Computed values

monoclinic CaSb2 in P2_1/m, #11 by DFT (r2SCAN) => cell volume per atom 29 Å^3/atom
CsZnSbTeSe2 in Cmc21 by DFT (r2SCAN) => cell volume per atom 33 Å^3/atom